We ran r²SCAN on tetragonal CuMg$_2$GaSe$_4$ (space group I-42m) and found that its energy above hull is 30 meV/atom, its cohesive energy is 3.53 eV/atom and its density is 4.30 g/cm³. When triclinic Li$_2$Cu$_5$Si$_4$O$_{14}$ (space group P-1) is calculated with r²SCAN+U, the energy above hull is 22 meV/atom and the density is 4.11 g/cm³. We ran r²SCAN+rVV10 on K3IrCl6 (space group P21/c) and found that its energy above hull is 0.0 meV/atom, its cohesive energy is 3.54 eV/atom, its density is 3.37 g/cm³ and its formation energy with spin-orbit coupling is -1.722 eV/atom. Experiment gives K3IrCl6 (phase not stated) a formation enthalpy of -374 kcal/mol (single crystal). When rhombohedral PbCd$_2$HfO$_6$ (space group R3) is calculated with r²SCAN, the energy above hull is 39 meV/atom, the cohesive energy is 4.76 eV/atom, the density is 8.87 g/cm³ and the formation energy with spin-orbit coupling is -1.897 eV/atom. We ran r²SCAN+U on rhombohedral LiVF$_3$ (space group R3c) and found that its energy above hull is 23 meV/atom and its density is 3.51 g/cm³. When rhombohedral RbLuS$_2$ (space group R-3m) is calculated with r²SCAN+rVV10, the energy above hull is 0.0 meV/atom, the cohesive energy is 5.02 eV/atom and the density is 5.25 g/cm³. When monoclinic SrCa$_5$Br$_{12}$ (space group C2/m) is calculated with r²SCAN+rVV10, the energy above hull is 13 meV/atom, the cohesive energy is 4.02 eV/atom and the density is 3.50 g/cm³. When monoclinic Rb$_2$Fe$_2$Cl$_7$ (space group C2/m) is calculated with r²SCAN+U+rVV10, the energy above hull is 104 meV/atom and the density is 2.50 g/cm³.